Simulation summary

With DFT-r2SCAN, we obtain for Sr4Ag2Ga [R-3m] a main component V_zz of the EFG tensor at Ag of 0.04 ×10²¹ V/m², a main component V_zz of the EFG tensor at Ga of 2.43 ×10²¹ V/m², an EFG asymmetry parameter η at the Ga site of 0.00, a Ga quadrupolar coupling magnitude of 10.1 MHz and a Ga NQR frequency ν_NQR (highest line) of 5.03 MHz.

With r2SCAN+rVV10, we obtain for SrAgTe2Se4 [I-42m] a main component V_zz of the EFG tensor at Ag of 2.12 ×10²¹ V/m², an EFG asymmetry parameter η at the Ag site of 0.00, a main component V_zz of the EFG tensor at Sr of -1.60 ×10²¹ V/m², an EFG asymmetry parameter η at the Sr site of 0.00, a Sr quadrupolar coupling magnitude of 11.8 MHz and a Sr NQR frequency ν_NQR (highest line) of 1.96 MHz.

With r2SCAN+U, we obtain for Ag2CuF6 [P21/c] a main component V_zz of the EFG tensor at Ag of -15.4 ×10²¹ V/m², an EFG asymmetry parameter η at the Ag site of 0.09, a main component V_zz of the EFG tensor at Cu of -20.3 ×10²¹ V/m², an EFG asymmetry parameter η at the Cu site of 0.04, a Cu quadrupolar coupling magnitude of 108 MHz and a Cu NQR frequency ν_NQR (highest line) of 54.1 MHz.

Calculations on K3AgMn2Br9 [P-3m1] with r2SCAN+U+rVV10 yield a main component V_zz of the EFG tensor at Ag of -0.09 ×10²¹ V/m², an EFG asymmetry parameter η at the Ag site of 0.00, a main component V_zz of the EFG tensor at Mn of 0.08 ×10²¹ V/m², an EFG asymmetry parameter η at the Mn site of 0.00, a Mn quadrupolar coupling magnitude of 0.671 MHz and a Mn NQR frequency ν_NQR (highest line) of 0.201 MHz.

With r2SCAN+rVV10, we obtain for Rb3Tl3CaCl8 [R-3m] a main component V_zz of the EFG tensor at Ca of 0.067 ×10²¹ V/m², an EFG asymmetry parameter η at the Ca site of 0.00, a Ca quadrupolar coupling magnitude of 0.066 MHz and a Ca NQR frequency ν_NQR (highest line) of 0.014 MHz.

Calculations on CuAuIn2Se4 [I-42m] with r2SCAN+rVV10 yield a main component V_zz of the EFG tensor at Cu of -1.27 ×10²¹ V/m², an EFG asymmetry parameter η at the Cu site of 0.00, a Cu quadrupolar coupling magnitude of 6.78 MHz, a Cu NQR frequency ν_NQR (highest line) of 3.39 MHz, a main component V_zz of the EFG tensor at In of 1.20 ×10²¹ V/m² and an EFG asymmetry parameter η at the In site of 0.00.

With DFT-r2SCAN, we obtain for CuAu2Zn [I4/mmm] a main component V_zz of the EFG tensor at Cu of 0.08 ×10²¹ V/m², an EFG asymmetry parameter η at the Cu site of 0.00, a Cu quadrupolar coupling magnitude of 0.430 MHz, a Cu NQR frequency ν_NQR (highest line) of 0.215 MHz and a main component V_zz of the EFG tensor at Zn of -0.02 ×10²¹ V/m².

With DFT-r2SCAN, we obtain for La2MnZnC [P4/mmm] a main component V_zz of the EFG tensor at La of -31.3 ×10²¹ V/m², an EFG asymmetry parameter η at the La site of 0.02, a La quadrupolar coupling magnitude of 156 MHz, a La NQR frequency ν_NQR (highest line) of 33.5 MHz, a main component V_zz of the EFG tensor at Mn of -19.5 ×10²¹ V/m² and an EFG asymmetry parameter η at the Mn site of 0.00.

With DFT-r2SCAN, we obtain for Y2MgIn [P4/mmm] a main component V_zz of the EFG tensor at Y of -0.84 ×10²¹ V/m², an EFG asymmetry parameter η at the Y site of 0.54, a main component V_zz of the EFG tensor at Mg of -0.49 ×10²¹ V/m², an EFG asymmetry parameter η at the Mg site of 0.00, a Mg quadrupolar coupling magnitude of 2.36 MHz and a Mg NQR frequency ν_NQR (highest line) of 0.707 MHz.

With DFT-r2SCAN, we obtain for Sc2MgRh [Immm] a main component V_zz of the EFG tensor at Sc of -1.92 ×10²¹ V/m², an EFG asymmetry parameter η at the Sc site of 0.45, a Sc quadrupolar coupling magnitude of 10.2 MHz, a Sc NQR frequency ν_NQR (highest line) of 2.14 MHz, a main component V_zz of the EFG tensor at Mg of 1.14 ×10²¹ V/m² and an EFG asymmetry parameter η at the Mg site of 0.58.

With DFT-r2SCAN, we obtain for Tl2BeGeS4 [I-4] a main component V_zz of the EFG tensor at Be of 0.24 ×10²¹ V/m², an EFG asymmetry parameter η at the Be site of 0.00, a Be quadrupolar coupling magnitude of 0.312 MHz, a Be NQR frequency ν_NQR (highest line) of 0.156 MHz, a main component V_zz of the EFG tensor at Ge of 3.09 ×10²¹ V/m² and an EFG asymmetry parameter η at the Ge site of 0.00.

With DFT-r2SCAN, we obtain for KBe2(BO3)F2 [R32] a main component V_zz of the EFG tensor at O of 5.94 ×10²¹ V/m², an EFG asymmetry parameter η at the O site of 0.62, an O quadrupolar coupling magnitude of 3.68 MHz, an O NQR frequency ν_NQR (highest line) of 1.03 MHz, a main component V_zz of the EFG tensor at F of 5.17 ×10²¹ V/m² and an EFG asymmetry parameter η at the F site of 0.00.

Calculations on Cr2Ni9Cu [P4/mmm] with DFT-r2SCAN yield a main component V_zz of the EFG tensor at Cr of 0.13 ×10²¹ V/m², an EFG asymmetry parameter η at the Cr site of 0.00, a Cr quadrupolar coupling magnitude of 0.456 MHz, a Cr NQR frequency ν_NQR (highest line) of 0.228 MHz, a main component V_zz of the EFG tensor at Cu of 0.51 ×10²¹ V/m² and an EFG asymmetry parameter η at the Cu site of 0.00.

With r2SCAN+U, we obtain for nickelaustinite (CaNi(AsO4)(OH)) a main component V_zz of the EFG tensor at Ca of -3.51 ×10²¹ V/m², an EFG asymmetry parameter η at the Ca site of 0.19, a Ca quadrupolar coupling magnitude of 3.46 MHz, a Ca NQR frequency ν_NQR (highest line) of 0.739 MHz, a main component V_zz of the EFG tensor at Ni of -9.79 ×10²¹ V/m² and an EFG asymmetry parameter η at the Ni site of 0.07.

Calculations on BiAl2Te4 [I4/m] with r2SCAN+rVV10 yield a main component V_zz of the EFG tensor at Bi of -64.6 ×10²¹ V/m², an EFG asymmetry parameter η at the Bi site of 0.00, a Bi quadrupolar coupling magnitude of 659 MHz, a Bi NQR frequency ν_NQR (highest line) of 110 MHz, a main component V_zz of the EFG tensor at Al of -0.37 ×10²¹ V/m² and an EFG asymmetry parameter η at the Al site of 0.03.

With DFT-r2SCAN, we obtain for Ir4GeSi3 [Pm] a main component V_zz of the EFG tensor at Ge of -8.29 ×10²¹ V/m², an EFG asymmetry parameter η at the Ge site of 0.10, a Ge quadrupolar coupling magnitude of 39.3 MHz and a Ge NQR frequency ν_NQR (highest line) of 6.55 MHz.

Calculations on CoRh4Zn2Sn [P4/mmm] with DFT-r2SCAN yield a main component V_zz of the EFG tensor at Sn of 0.64 ×10²¹ V/m² and an EFG asymmetry parameter η at the Sn site of 0.00.

With DFT-r2SCAN, we obtain for CaAg2AlS4 [I-42m] a main component V_zz of the EFG tensor at Ag of 11.8 ×10²¹ V/m², an EFG asymmetry parameter η at the Ag site of 0.00, a main component V_zz of the EFG tensor at Ca of -2.64 ×10²¹ V/m², an EFG asymmetry parameter η at the Ca site of 0.00, a Ca quadrupolar coupling magnitude of 2.60 MHz and a Ca NQR frequency ν_NQR (highest line) of 0.557 MHz.

With r2SCAN+rVV10, we obtain for C17H12O3S [P21] a main component V_zz of the EFG tensor at S of -23.4 ×10²¹ V/m², an EFG asymmetry parameter η at the S site of 0.76, a S quadrupolar coupling magnitude of 39.3 MHz and a S NQR frequency ν_NQR (highest line) of 21.4 MHz.

With DFT-r2SCAN, we obtain for Ag2AuPS4 [Fmm2] a main component V_zz of the EFG tensor at Ag of 3.67 ×10²¹ V/m², a main component V_zz of the EFG tensor at P of -2.63 ×10²¹ V/m² and an EFG asymmetry parameter η at the P site of 0.67.

With DFT-r2SCAN, we obtain for CaMnSe2 [R-3m] a main component V_zz of the EFG tensor at Ca of -0.24 ×10²¹ V/m², an EFG asymmetry parameter η at the Ca site of 0.09, a Ca quadrupolar coupling magnitude of 0.232 MHz, a Ca NQR frequency ν_NQR (highest line) of 0.050 MHz, a main component V_zz of the EFG tensor at Mn of 0.50 ×10²¹ V/m² and an EFG asymmetry parameter η at the Mn site of 0.04.

Calculations on Cu3NiBr8 [C2/m] with r2SCAN+U+rVV10 yield a main component V_zz of the EFG tensor at Ni of 7.54 ×10²¹ V/m², an EFG asymmetry parameter η at the Ni site of 0.06, a Ni quadrupolar coupling magnitude of 29.5 MHz and a Ni NQR frequency ν_NQR (highest line) of 14.8 MHz.

Calculations on Tl2MnAs2S5 [Cmce] with DFT-r2SCAN yield a main component V_zz of the EFG tensor at Mn of -2.12 ×10²¹ V/m², an EFG asymmetry parameter η at the Mn site of 0.71, a Mn quadrupolar coupling magnitude of 16.9 MHz, a Mn NQR frequency ν_NQR (highest line) of 4.69 MHz, a main component V_zz of the EFG tensor at As of -19.2 ×10²¹ V/m² and an EFG asymmetry parameter η at the As site of 0.26.

With DFT-r2SCAN, we obtain for Y3NiSi3 [Imm2] a main component V_zz of the EFG tensor at Ni of 3.99 ×10²¹ V/m², a Ni quadrupolar coupling magnitude of 15.6 MHz and a Ni NQR frequency ν_NQR (highest line) of 7.84 MHz.